Calculated properties

r2SCAN+rVV10 predicts that C<sub>13</sub>H<sub>14</sub>Cl<sub>2</sub>CoN<sub>2</sub> (P2<sub>1</sub>/m, No. 11) has a mean N Bader volume of 13.2 Å3, a mean H Bader volume of 6.6 Å3, a mean Co Bader volume of 12.2 Å3, a mean C Bader volume of 9.9 Å3 and a mean Cl Bader volume of 33.4 Å3.
r²SCAN gives Zr<sub>3</sub>GaAl<sub>3</sub> (C2/m, No. 12) an unscreened Drude plasma energy of 2.68 eV, a smallest principal Drude plasma energy ħω_p of 2.51 eV, a lowest plasmon energy of 15.83 eV, an opaque-surface solar absorptance α<sub>sol</sub> of 47 %, a daylight transmission at 10 nm thickness of 27 % and a bandwidth of hyperbolic dispersion of 0.00 eV.
PBEsol+D3(BJ) gives NICl<sub>6</sub> (P-42<sub>1</sub>m, No. 113) (remark: doubtful) an effective mass of electrons of 5.05 m_e.
r²SCAN predicts that arsenopyrite-type RuSbTe has a principal component of the electric field gradient at the ruthenium site of -6.51 ×10²¹ V/m², a ruthenium electric field gradient (EFG) asymmetry parameter of 0.29, a Ru quadrupolar coupling constant C<sub>Q</sub> (absolute value) of 72.5 MHz, a position of the highest-frequency peak in the ruthenium NQR spectrum of 21.4 MHz, a principal component of the electric field gradient at the antimony site of 30.5 ×10²¹ V/m² and an antimony electric field gradient (EFG) asymmetry parameter of 0.32.
r2SCAN with spin–orbit coupling predicts that CaAs<sub>2</sub> (P2<sub>1</sub>/m, No. 11) (remark: The undoped crystal's own electrons and holes change the coefficient by 10 μV/K or more up to 10¹⁹ per cm³ at 300 K, up to 10¹⁹ at 600 K and up to 10²⁰ at 900 K, and the second set's often at heavier doping and lower temperature too. Those values, of which some even have their sign reversed, hang on the overlap, and on giving electrons and holes the same relaxation time. r2SCAN can close a real gap) has a Seebeck coefficient S (undoped, DOS scattering, 300 K) of 55 μV K⁻¹.
r²SCAN gives Zr<sub>2</sub>Co (C2/m, No. 12) an interband imaginary permittivity ε″ at 0.5 eV of 82, an interband imaginary permittivity ε″ at 0.75 eV of 50, an interband imaginary permittivity ε″ at 1 eV of 42, an interband imaginary permittivity ε″ at 1.25 eV of 38, an interband imaginary permittivity ε″ at 1.5 eV of 32 and an interband imaginary permittivity ε″ at 2 eV of 26.
r²SCAN predicts that Yb<sub>2</sub>MgReO<sub>6</sub> (P2<sub>1</sub>/c, No. 14) has a modulus of the Yb atomic spin moment with SO coupling of 0.53 μB, a modulus of the Re atomic spin moment with SO coupling of 1.06 μB and a net spin magnetic moment including spin–orbit interaction of 1.15 μB per formula unit.
r²SCAN predicts that TiVN<sub>2</sub> (R-3m, No. 166) has a mean atomic volume of 9.3 Å³/atom.